Calculated properties

Within MACE-MPA-0 (machine-learned potential), trigonal Fe4WTa in P-3m1, trigonal is found to have a cell volume (12 atoms) of 152.6 Å³.
Within r2SCAN+U, Tl2CoPdF6 in P4/mmm is found to have a cell volume of 150.6 Å³, a number of formula units Z of 1 and a volume per atom of 15.06 Å³.
triclinic C6H12S2 in P-1, triclinic was studied in r2SCAN+D3(BJ), where its cell volume (40 atoms) equals 396.3 Å³.
TiO2 in P-3m1 was studied in optB88-vdW, where its cell volume equals 35.03 Å³ and its number of formula units Z equals 1.
tetragonal Hg2Mg2Te3I2 in P-4m2, tetragonal was studied in r2SCAN+rVV10, where its cell volume equals 655.4 Å³, its number of atoms in the cell equals 18 and its volume per atom equals 36.41 Å³.
orthorhombic TlRuLa3 in Pnma, orthorhombic was studied in r2SCAN, where its cell volume equals 644.0 Å³, its number of atoms in the cell equals 20 and its volume per atom equals 32.20 Å³.
Within PBE, OsIr3Be4 in Cmmm is found to have a cell volume (Z = 2) of 175.8 Å³ and a volume per atom of 10.99 Å³.
Within r2SCAN, cubic VTiSr2O6 in Fm-3m, cubic is found to have a cell volume of 464.8 Å³ and a number of formula units Z of 4.
Within PBEsol, tetragonal GeAs is found to have a cell volume of 79.89 Å³ and a number of atoms in the cell of 4.
hexagonal CuNa2LiSe2 in P-6m2, hexagonal was studied in PBEsol, where its cell volume (Z = 1) equals 118.1 Å³ and its volume per atom equals 19.69 Å³.
tetragonal Ru2SrP2 in I4/mmm, tetragonal was studied in r2SCAN, where its cell volume (10 atoms) equals 183.8 Å³.
Within r2SCAN, NaYSe2 in P2/m is found to have a cell volume (16 atoms) of 400.6 Å³.
Within r2SCAN, monoclinic AlNb in P21/m, monoclinic is found to have a cell volume (Z = 2) of 66.72 Å³.
tetragonal scheelite VBiO4 was studied in r2SCAN, where its cell volume equals 304.5 Å³ and its number of formula units Z equals 4.
trigonal Ag3Pt6Ir in P3m1, trigonal was studied in HSE06, where its cell volume (Z = 1) equals 155.9 Å³.
rhombohedral Lu3GaO6 in R3, rhombohedral was studied in MACE-MPA-0+D3(BJ) (machine-learned potential), where its cell volume (hexagonal axes, Z = 3) equals 372.4 Å³.